Calculated properties

Cu2MgSiTe4 in I-42m was studied in full matrix elements in PBEsol, on HSE06's bands, where its μe from full e–ph matrix elements equals 310 cm²/(V s).